Crystal & Space group & Theory & Result \\
\hline
chalcopyrite BeGeP₂ & - & DFT-r2SCAN & cell volume V (Z = 4) 280.2 Å³; volume per atom 17.51 Å³ \\
Ba₂SnPbO₆ & P4/mmm & DFT-PBEsol & cell volume V (10 atoms) 148.8 Å³ \\
Pt₃BrCl₅ & C2 & rev-vdW-DF2 & cell volume V 427.0 Å³; number of atoms in the cell 18; volume per atom 23.72 Å³ \\
CrCoNi₂S₄ & P4̄2m & DFT-PBEsol & cell volume V (Z = 1) 133.0 Å³; volume per atom 16.62 Å³ \\
VMn₂Co₃Ge₃ & Ima2 & DFT-r2SCAN & cell volume V 467.6 Å³; number of formula units Z 4 \\
alpha-WO₃ & P4/nmm & PET-OMAD-S (machine-learned potential) & cell volume V 111.3 Å³; number of atoms in the cell 8 \\
Mo₄GaGeC₂ & P6̄m2 & DFT-PBEsol & cell volume V 104.6 Å³; number of formula units Z 1 \\
CoAl₂ & Fm3̄m & SCAN+rVV10 & cell volume V (Z = 4) 173.2 Å³ \\
ZnVF₆ & P312 & DFT-PBEsol & cell volume V (Z = 1) 93.33 Å³ \\
InAlO3 & R32 & DFT-PBEsol & cell volume V (hexagonal axes) 317.7 Å³; number of atoms in the cell 30 \\
ZrIrGe & P6̄2m & DFT-PBEsol & cell volume V 147.5 Å³; number of atoms in the cell 9; volume per atom 16.39 Å³ \\
WC-type TaC & - & DFT-PBE & cell volume V (Z = 1) 23.01 Å³; volume per atom 11.51 Å³ \\
Mo8NbW & P-1 & DFT-PBEsol & cell volume V 155.5 Å³; number of formula units Z 1 \\
Li₃BiMnO₆ & C2 & r²SCAN+U & cell volume V 233.4 Å³; number of formula units Z 2 \\
Ba₂HfNbO₆ & Fm3̄m & DFT-PBEsol & cell volume V (40 atoms) 554.5 Å³ \\
Ti₄MoSiB₂ & I4/mcm & DFT-r2SCAN & cell volume V 422.1 Å³; number of atoms in the cell 32 \\
Ga₄B₂N₃Sb₃ & Cm & PET-MAD-S 1.6 (machine-learned potential) & cell volume V 407.6 Å³; number of atoms in the cell 24 \\
InBr₃ & C2/m & vdW-DF-cx & cell volume V 502.6 Å³; number of atoms in the cell 16 \\
SrS2 & Immm & MACE-MPA-0 (machine-learned potential) & cell volume V (6 atoms) 163.9 Å³; volume per atom 27.32 Å³ \\
HoNiAs₂ & P4/nmm & DFT-PBE & cell volume V 145.5 Å³; number of formula units Z 2 \\
Ta₅Ge₃ & I4/mcm & B3LYP & cell volume V 543.4 Å³; number of formula units Z 4; volume per atom 16.98 Å³ \\
Gd₂Au & Pnma & DFT-r2SCAN & cell volume V 326.0 Å³; number of atoms in the cell 12; volume per atom 27.17 Å³ \\
LiCs₃BrICl₂ & P4/mmm & PET-OMat-S (machine-learned potential) & cell volume V 368.1 Å³; number of atoms in the cell 8 \\
YScTa₂O₈ & I4̄ & DFT-PBE & cell volume V 286.2 Å³; number of atoms in the cell 24 \\
Mg₄Ge₃Se₅Te₂ & R3m & DFT-r2SCAN & cell volume V (hexagonal axes) 959.0 Å³; number of formula units Z 3 \\
Cd₃SSeTe & Imm2 & PET-OMAD-S (machine-learned potential) & cell volume V (Z = 2) 346.0 Å³; volume per atom 28.84 Å³ \\
Pd₉InSb₂ & P3̄m1 & MACE-MPA-0 (machine-learned potential) & cell volume V 200.7 Å³; number of atoms in the cell 12; volume per atom 16.72 Å³ \\
SnSiO₄ & P2 & DFT-PBE & cell volume V 285.4 Å³; number of formula units Z 3 \\
RbZnAs & P-6m2 & DFT-r2SCAN & cell volume V (Z = 1) 85.08 Å³; volume per atom 28.36 Å³ \\
Ru(CN)2 & P42/mnm & DFT-r2SCAN & cell volume V 129.5 Å³; number of atoms in the cell 10 \\
Ru₃PdGa₄ & R3̄m & DFT-PBEsol & cell volume V (hexagonal axes, Z = 3) 325.4 Å³ \\
SiO2 & Pbca & r²SCAN+SOC & cell volume V (24 atoms) 192.8 Å³ \\